Calculated properties

[r²SCAN] MoIn2BiO8 (Cmmm): reflectance (λ = 450 nm) = 23 %, reflectance (λ = 550 nm) = 18 %, reflectance (λ = 633 nm) = 16 %, reflectance (λ = 650 nm) = 16 %
[r2SCAN+rVV10] Mo2TiSe4S2 (P3m1): reflectance (λ = 450 nm) = 42 %, reflectance (λ = 550 nm) = 41 %, reflectance (λ = 633 nm) = 36 %, reflectance (λ = 650 nm) = 36 %
[r2SCAN+rVV10] Bi2RuLa4 (I4/mmm): reflectance (λ = 450 nm) = 45 %, reflectance (λ = 550 nm) = 43 %, reflectance (λ = 633 nm) = 40 %, reflectance (λ = 650 nm) = 40 %
[r²SCAN] IrNi (C2/m): reflectance (λ = 450 nm) = 69 %, reflectance (λ = 550 nm) = 75 %, reflectance (λ = 633 nm) = 77 %, reflectance (λ = 650 nm) = 77 %
[r²SCAN] AuCu3Y2Ge4 (P-4m2): reflectance (λ = 450 nm) = 55 %, reflectance (λ = 550 nm) = 53 %, reflectance (λ = 633 nm) = 55 %, reflectance (λ = 650 nm) = 55 %
[r²SCAN] Ga2Rh3Mg2 (C2/m): reflectance (λ = 450 nm) = 48 %, reflectance (λ = 550 nm) = 55 %, reflectance (λ = 633 nm) = 54 %, reflectance (λ = 650 nm) = 54 %
[r²SCAN] Al4Au2Sr3 (C2/m): reflectance (λ = 450 nm) = 49 %, reflectance (λ = 550 nm) = 56 %, reflectance (λ = 633 nm) = 59 %, reflectance (λ = 650 nm) = 59 %
[r²SCAN] GaNiLa2 (P2_1/m): reflectance (λ = 450 nm) = 54 %, reflectance (λ = 550 nm) = 54 %, reflectance (λ = 633 nm) = 54 %, reflectance (λ = 650 nm) = 54 %